DFT results

ordered Li2Mg0.5Zn0.5Pt [P-4m2]
functional: r2SCAN
plasma frequency: 5.18 eV
rms Fermi velocity: 7.45 ×10⁵ m/s
resistivity times mean free path: 14.9 ×10⁻¹⁶ Ω m²
lowest plasma frequency: 4.90 eV
highest plasma frequency: 5.31 eV
resistivity times mean free path along best axis: 14.2 ×10⁻¹⁶ Ω m²

ordered CaPd2Ga0.5Al1.5 [P-4m2]
functional: r2SCAN
plasma frequency: 5.25 eV
rms Fermi velocity: 6.76 ×10⁵ m/s
resistivity times mean free path: 12.7 ×10⁻¹⁶ Ω m²
lowest plasma frequency: 3.99 eV
highest plasma frequency: 5.77 eV
resistivity times mean free path along best axis: 10.4 ×10⁻¹⁶ Ω m²

Pd6AgZn [C2/m]
functional: r2SCAN
plasma frequency: 4.51 eV
rms Fermi velocity: 3.69 ×10⁵ m/s
resistivity times mean free path: 12.2 ×10⁻¹⁶ Ω m²
lowest plasma frequency: 3.83 eV
highest plasma frequency: 4.87 eV
resistivity times mean free path along best axis: 10.3 ×10⁻¹⁶ Ω m²

Co2RuGaC [P4/mmm]
functional: r2SCAN
plasma frequency: 2.48 eV
rms Fermi velocity: 2.87 ×10⁵ m/s
resistivity times mean free path: 24.4 ×10⁻¹⁶ Ω m²
lowest plasma frequency: 2.10 eV
highest plasma frequency: 2.65 eV
resistivity times mean free path along best axis: 21.0 ×10⁻¹⁶ Ω m²

Y6BiAs3S2 [C2/m]
functional: r2SCAN
plasma frequency: 3.87 eV
rms Fermi velocity: 7.24 ×10⁵ m/s
resistivity times mean free path: 24.5 ×10⁻¹⁶ Ω m²
lowest plasma frequency: 3.75 eV
highest plasma frequency: 3.93 eV
resistivity times mean free path along best axis: 23.1 ×10⁻¹⁶ Ω m²

Ca4As2N [I4/mmm]
functional: r2SCAN
plasma frequency: 2.42 eV
rms Fermi velocity: 3.48 ×10⁵ m/s
resistivity times mean free path: 30.7 ×10⁻¹⁶ Ω m²
lowest plasma frequency: 1.94 eV
highest plasma frequency: 2.63 eV
resistivity times mean free path along best axis: 26.4 ×10⁻¹⁶ Ω m²

V6NS2 [C2/m]
functional: r2SCAN
plasma frequency: 2.95 eV
rms Fermi velocity: 2.35 ×10⁵ m/s
resistivity times mean free path: 14.4 ×10⁻¹⁶ Ω m²
lowest plasma frequency: 2.59 eV
highest plasma frequency: 3.15 eV
resistivity times mean free path along best axis: 12.2 ×10⁻¹⁶ Ω m²

La5SnSe4 [I4/m]
functional: r2SCAN+rVV10
plasma frequency: 3.85 eV
rms Fermi velocity: 6.03 ×10⁵ m/s
resistivity times mean free path: 20.7 ×10⁻¹⁶ Ω m²
lowest plasma frequency: 3.71 eV
highest plasma frequency: 4.13 eV
resistivity times mean free path along best axis: 17.8 ×10⁻¹⁶ Ω m²

Zr2PdCu3In2 [P-4m2]
functional: r2SCAN
plasma frequency: 3.89 eV
rms Fermi velocity: 6.33 ×10⁵ m/s
resistivity times mean free path: 21.2 ×10⁻¹⁶ Ω m²
lowest plasma frequency: 3.84 eV
highest plasma frequency: 3.98 eV
resistivity times mean free path along best axis: 21.0 ×10⁻¹⁶ Ω m²

Y3CuAl3Ge2 [P-62m]
functional: r2SCAN
plasma frequency: 3.49 eV
rms Fermi velocity: 4.96 ×10⁵ m/s
resistivity times mean free path: 20.7 ×10⁻¹⁶ Ω m²
lowest plasma frequency: 3.00 eV
highest plasma frequency: 3.71 eV
resistivity times mean free path along best axis: 18.4 ×10⁻¹⁶ Ω m²

Y3Rh2Al9 [Immm]
functional: r2SCAN
plasma frequency: 2.90 eV
rms Fermi velocity: 4.48 ×10⁵ m/s
resistivity times mean free path: 29.6 ×10⁻¹⁶ Ω m²
lowest plasma frequency: 2.54 eV
highest plasma frequency: 3.32 eV
resistivity times mean free path along best axis: 25.5 ×10⁻¹⁶ Ω m²

Mg4PdAg [F-43m]
functional: r2SCAN
plasma frequency: 4.79 eV
rms Fermi velocity: 6.93 ×10⁵ m/s
resistivity times mean free path: 16.5 ×10⁻¹⁶ Ω m²

HfSbS [C2/m]
functional: r2SCAN
plasma frequency: 4.25 eV
rms Fermi velocity: 7.42 ×10⁵ m/s
resistivity times mean free path: 22.7 ×10⁻¹⁶ Ω m²
lowest plasma frequency: 1.61 eV
highest plasma frequency: 5.44 eV
resistivity times mean free path along best axis: 15.9 ×10⁻¹⁶ Ω m²

AgMnO3 [Cmmm]
functional: r2SCAN+U
plasma frequency: 1.97 eV
rms Fermi velocity: 2.33 ×10⁵ m/s
resistivity times mean free path: 34.3 ×10⁻¹⁶ Ω m²
lowest plasma frequency: 1.30 eV
highest plasma frequency: 2.36 eV
resistivity times mean free path along best axis: 27.5 ×10⁻¹⁶ Ω m²

MgHfRhPd [F-43m]
functional: r2SCAN
plasma frequency: 5.67 eV
rms Fermi velocity: 6.44 ×10⁵ m/s
resistivity times mean free path: 10.1 ×10⁻¹⁶ Ω m²

Tl3Ce2MnS6 [C2/m]
functional: r2SCAN+rVV10
plasma frequency: 0.03 eV
rms Fermi velocity: 0.03 ×10⁵ m/s

Nb2Mn3Pt4 [C2/m]
functional: r2SCAN
plasma frequency: 2.44 eV
rms Fermi velocity: 2.48 ×10⁵ m/s
resistivity times mean free path: 22.9 ×10⁻¹⁶ Ω m²
lowest plasma frequency: 1.80 eV
highest plasma frequency: 3.06 eV
resistivity times mean free path along best axis: 14.5 ×10⁻¹⁶ Ω m²

YRuPtSi2 [I-4m2]
functional: r2SCAN
plasma frequency: 4.36 eV
rms Fermi velocity: 5.35 ×10⁵ m/s
resistivity times mean free path: 16.3 ×10⁻¹⁶ Ω m²
lowest plasma frequency: 3.79 eV
highest plasma frequency: 5.32 eV
resistivity times mean free path along best axis: 12.0 ×10⁻¹⁶ Ω m²

Ni3Pd2AuSe8 [R3m]
functional: r2SCAN
plasma frequency: 2.73 eV
rms Fermi velocity: 3.63 ×10⁵ m/s
resistivity times mean free path: 25.4 ×10⁻¹⁶ Ω m²
lowest plasma frequency: 2.72 eV
highest plasma frequency: 2.74 eV
resistivity times mean free path along best axis: 25.2 ×10⁻¹⁶ Ω m²

Sc2CuAg [P4/mmm]
functional: r2SCAN
plasma frequency: 5.27 eV
rms Fermi velocity: 5.44 ×10⁵ m/s
resistivity times mean free path: 10.1 ×10⁻¹⁶ Ω m²
lowest plasma frequency: 5.26 eV
highest plasma frequency: 5.29 eV
resistivity times mean free path along best axis: 9.57 ×10⁻¹⁶ Ω m²

BaPd2Ge3 [Cmcm]
functional: r2SCAN
plasma frequency: 3.30 eV
rms Fermi velocity: 4.09 ×10⁵ m/s
resistivity times mean free path: 19.7 ×10⁻¹⁶ Ω m²
lowest plasma frequency: 3.09 eV
highest plasma frequency: 3.41 eV
resistivity times mean free path along best axis: 18.8 ×10⁻¹⁶ Ω m²

Ca2Rh3PdAs4 [P-4m2]
functional: r2SCAN
plasma frequency: 4.07 eV
rms Fermi velocity: 4.38 ×10⁵ m/s
resistivity times mean free path: 14.2 ×10⁻¹⁶ Ω m²
lowest plasma frequency: 2.86 eV
highest plasma frequency: 4.56 eV
resistivity times mean free path along best axis: 11.2 ×10⁻¹⁶ Ω m²

Hf2PdSb [P21/m]
functional: r2SCAN
plasma frequency: 2.94 eV
rms Fermi velocity: 3.55 ×10⁵ m/s
resistivity times mean free path: 22.0 ×10⁻¹⁶ Ω m²
lowest plasma frequency: 2.23 eV
highest plasma frequency: 3.82 eV
resistivity times mean free path along best axis: 13.4 ×10⁻¹⁶ Ω m²

PrCrB4 [Pbam]
functional: r2SCAN
plasma frequency: 1.05 eV
rms Fermi velocity: 2.87 ×10⁵ m/s
resistivity times mean free path: 132 ×10⁻¹⁶ Ω m²
lowest plasma frequency: 0.87 eV
highest plasma frequency: 1.26 eV
resistivity times mean free path along best axis: 96.0 ×10⁻¹⁶ Ω m²

Hf3Ni2AuZn3 [P-62m]
functional: r2SCAN
plasma frequency: 3.71 eV
rms Fermi velocity: 3.85 ×10⁵ m/s
resistivity times mean free path: 15.4 ×10⁻¹⁶ Ω m²
lowest plasma frequency: 2.51 eV
highest plasma frequency: 5.35 eV
resistivity times mean free path along best axis: 7.93 ×10⁻¹⁶ Ω m²

Nb2Fe3Ge [P6_3/mmc]
functional: r2SCAN
plasma frequency: 1.86 eV
rms Fermi velocity: 1.58 ×10⁵ m/s
resistivity times mean free path: 24.8 ×10⁻¹⁶ Ω m²
lowest plasma frequency: 1.82 eV
highest plasma frequency: 1.87 eV
resistivity times mean free path along best axis: 23.6 ×10⁻¹⁶ Ω m²

Hf2TaPt9 [P4/mmm]
functional: r2SCAN
plasma frequency: 2.52 eV
rms Fermi velocity: 2.60 ×10⁵ m/s
resistivity times mean free path: 22.8 ×10⁻¹⁶ Ω m²
lowest plasma frequency: 1.99 eV
highest plasma frequency: 2.75 eV
resistivity times mean free path along best axis: 18.6 ×10⁻¹⁶ Ω m²

Hf6FeSn2 [P-62m]
functional: r2SCAN
plasma frequency: 3.76 eV
rms Fermi velocity: 3.91 ×10⁵ m/s
resistivity times mean free path: 14.7 ×10⁻¹⁶ Ω m²
lowest plasma frequency: 1.99 eV
highest plasma frequency: 5.87 eV
resistivity times mean free path along best axis: 6.48 ×10⁻¹⁶ Ω m²

LaY5Ag4 [P4/mmm]
functional: r2SCAN
plasma frequency: 3.73 eV
rms Fermi velocity: 4.17 ×10⁵ m/s
resistivity times mean free path: 15.5 ×10⁻¹⁶ Ω m²
lowest plasma frequency: 2.67 eV
highest plasma frequency: 4.15 eV
resistivity times mean free path along best axis: 12.5 ×10⁻¹⁶ Ω m²

Hf3Ni2Cu4 [P-62m]
functional: r2SCAN
plasma frequency: 3.84 eV
rms Fermi velocity: 4.11 ×10⁵ m/s
resistivity times mean free path: 14.3 ×10⁻¹⁶ Ω m²
lowest plasma frequency: 2.78 eV
highest plasma frequency: 5.38 eV
resistivity times mean free path along best axis: 8.20 ×10⁻¹⁶ Ω m²

NiSnAs [P2_1/c]
functional: r2SCAN
plasma frequency: 2.43 eV
rms Fermi velocity: 4.67 ×10⁵ m/s
resistivity times mean free path: 42.6 ×10⁻¹⁶ Ω m²
lowest plasma frequency: 2.00 eV
highest plasma frequency: 3.05 eV
resistivity times mean free path along best axis: 29.1 ×10⁻¹⁶ Ω m²

Nb3Mo [Fm-3m]
functional: r2SCAN
plasma frequency: 8.55 eV
rms Fermi velocity: 6.75 ×10⁵ m/s
resistivity times mean free path: 4.95 ×10⁻¹⁶ Ω m²